First-principles data

| formula | symmetry | method | formation energy [eV per atom] |
|---|---|---|---|
| InGa14Bi | Amm2 | DFT-r2SCAN | 0.1 |